First-principles data

With r2SCAN+rVV10 with HSE06 band edges, we obtain for Pm-3m CoAl(110) on Cm AlGa3N4(010) [wurtzite (11-20)] (remark: this method failed a lab check: a barrier's change between two metals on one substrate) a ΦBn of 1.43 eV and a ΦBp of 2.31 eV. Calculations on monoclinic Ba2 Cu2 Se5 Th1(010) surface (C2/m) (8.4 Å thick film) with HSE yield an E_vac − E_CBM of 2.76 eV.